{"formula": "ScAl3", "sg": "P63/mmc", "xc": "r²SCAN", "resistivity at 300 K (a) [μΩ cm]": 16, "resistivity at 300 K (c) [μΩ cm]": 18}
{"formula": "Rb3Au7", "sg": "Cmmm", "case": "electrons", "xc": "r2SCAN+SOC", "remark": "The undoped crystal's own electrons and holes change the coefficient by 10 μV/K or more up to 10²¹ per cm³ at 300 K, up to 10²¹ at 600 K and up to 10²¹ at 900 K, and the second set's often at heavier doping and lower temperature too. Those values hang on the overlap, and on giving electrons and holes the same relaxation time. r2SCAN can close a real gap. HSE06 gives these bands no gap", "Seebeck coefficient at 900 K (doping 1e+18 per cm³) [μV/K]": -2, "Seebeck coefficient at 900 K (doping 1e+19 per cm³) [μV/K]": -2, "Seebeck coefficient at 900 K (doping 1e+20 per cm³) [μV/K]": -2, "Seebeck coefficient at 900 K (doping 1e+21 per cm³) [μV/K]": 0}
{"formula": "TaZn2", "sg": "P6_3/mmc, no. 194", "xc": "r²SCAN", "states at the Fermi level per eV per atom of its element (Ta 5d)": 0.76, "states at the Fermi level per eV per atom of its element (Zn 3d)": 0.013}
{"formula": "RbMoCl6", "sg": "C2/c", "xc": "r2SCAN+U+rVV10", "electron density of states mass [m_e]": 4.1, "effective density of conduction states at 300 K [per cm³]": 2.1e+20, "distance to the next conduction band of its spin [eV]": 0.00, "distance to the conduction bottom of the other spin [eV]": 0.78, "hole mass [m_e]": 3.0, "hole density of states mass [m_e]": 2.0}
{"formula": "InGa2F9", "sg": "P321, no. 150", "xc": "r2SCAN shifted to the HSE06 gap", "onset of direct absorption at 1 per μm [eV]": 7.24, "theoretical onset above band gap [eV]": 0.33, "onset of direct absorption at 10 per μm [eV]": 7.72, "direct absorption at 589 nm [per μm]": 0.00, "efficiency of an ideal solar cell 0.5 μm thick by direct absorption [%]": 0.0}
{"formula": "VNiRhPt", "sg": "I-4m2, no. 119", "xc": "r²SCAN", "shear modulus [GPa]": 124, "Young's modulus [GPa]": 318, "Poisson ratio": 0.28, "density [g/cm³]": 12.9, "hydrostatic bulk modulus [GPa]": 247, "universal anisotropy index": 0.62}
{"formula": "CrTa2O6", "sg": "P4_2/mnm, no. 136", "xc": "r2SCAN+U", "net moment [μB per atom]": 0.44}
{"formula": "Ca2IrGa6", "sg": "C2/m", "xc": "r²SCAN", "states at the Fermi level per eV per atom of its element (Ca 3d)": 0.19, "states at the Fermi level per eV per atom of its element (Ir 5d)": 0.30, "states at the Fermi level per eV per atom of its element (Ga 4s)": 0.027, "states at the Fermi level per eV per atom of its element (Ga 4p)": 0.23}
{"formula": "LaY4Cd", "sg": "P4/mmm", "xc": "SevenNet-0 (machine-learned potential)", "energy of formation [eV per atom]": -0.12}
{"formula": "Fe2PtPd2Ni2", "sg": "C2/m, no. 12", "xc": "r²SCAN", "net moment [μB per atom]": 1.27}
{"formula": "C2H6N8O5", "sg": "P-1, no. 2", "xc": "r2SCAN+rVV10", "theoretical least direct gap slope with log volume [eV]": 1.85, "hydrostatic bulk modulus [GPa]": 17.4}
{"formula": "MoP(0001) [P-6m2] grown on Fe2O3(0001) [R-3c]", "xc": "r2SCAN+rVV10", "remark": "this method failed a lab check: work of separation", "work of separation [J/m²]": 3.34}
{"formula": "PbPd2O4", "sg": "I41/a", "xc": "r²SCAN", "interband ε2 (0.5 eV)": 2.9, "interband ε2 (0.75 eV)": 1.9, "interband ε2 (1 eV)": 3.6, "interband ε2 (1.25 eV)": 4.1, "interband ε2 (1.5 eV)": 11, "interband ε2 (2 eV)": 13}
{"formula": "Ba3Y2WO9", "sg": "P-3m1", "xc": "r²SCAN", "electrons per atom (filled shells, Ba 5p)": 5.9, "band centre from the valence band top (filled shells, Ba 5p) [eV]": -11.16, "electrons per atom (filled shells, Y 4d)": 1.3, "band centre from the valence band top (filled shells, Y 4d) [eV]": -2.18, "electrons per atom (filled shells, W 5d)": 3.1, "band centre from the valence band top (filled shells, W 5d) [eV]": -4.38}
{"formula": "wurtzite GaN", "sg": "P63mc", "case": "P on N's site next to interstitial F", "xc": "HSE", "remark": "shallow levels aren't counted", "highest stable charge [e]": 3, "lowest stable charge [e]": -1}
{"formula": "TiAu4", "sg": "I4/m, no. 87", "case": "(110) plane strained biaxially by +0.8%", "xc": "GGA-PBEsol", "remark": "doubtful: the average over energy may be far from the value at the Fermi level itself, and can even change the other way", "density of states within about 0.2 eV of the Fermi level [states/eV per atom]": 0.704}